When a (210)-oriented surface of A15 IrMo3 is calculated with DFT-r2SCAN, the surface energy is 2.98 J/m2.
We ran DFT-r2SCAN on a (203)-oriented surface of MoRe5Ti4 (space group P4/mmm, no. 123) and found that its surface energy is 3.34 J/m2.